Calculated properties

When YTiNbO₆ [Pna2₁] is calculated with DFT-r2SCAN, the cell volume V is 421.2 Å³ and the number of formula units Z is 4.

We ran DFT-r2SCAN on Ru₂P [Fm3̄m] and found that its unit cell volume is 167.3 Å³ and its number of formula units Z is 4.

When WSSe [R3m] is calculated with r²SCAN+rVV10, the unit cell volume (hexagonal axes, Z = 3) is 174.2 Å³.

When Cs2ZnTe2 [Ibam] is calculated with r²SCAN+rVV10, the unit cell volume (20 atoms) is 838.0 Å³.

We ran PBE+U on RbCrF4 [P4/mbm] and found that its unit-cell volume is 192.1 Å³ and its number of atoms in the cell is 12.

When Cd₄SeTe₂S [Pm] is calculated with PET-OMAD-S (machine-learned potential), the cell volume V is 241.3 Å³ and the number of formula units Z is 1.

We ran r²SCAN+D3(BJ)-ATM+SOC on Ga₇P₅As₂ [R3m] and found that its unit cell volume (hexagonal axes) is 870.0 Å³ and its number of formula units Z is 3.

When TaNb₂P₅ [Cmc2₁] is calculated with PET-OMat-S (machine-learned potential), the unit cell volume is 607.7 Å³ and the number of formula units Z is 4.

When BaMgAsF [P4/nmm] is calculated with vdW-DF2, the volume of the unit cell (Z = 2) is 200.1 Å³ and the volume per atom is 25.01 Å³.

We ran r²SCAN+rVV10 on Fe₃Sb₂ [P3̄m1] and found that its cell volume V (50 atoms) is 940.5 Å³ and its volume per atom is 18.81 Å³.

When Rb5BrI4 [I4/mmm] is calculated with PET-MAD-S 1.6 (machine-learned potential), the unit cell volume is 979.3 Å³, the number of formula units Z is 2 and the volume per atom is 48.96 Å³.

We ran DFT-PBE on ZrRuCoSi₂ [I4̄m2] and found that its volume of the unit cell (Z = 2) is 146.8 Å³.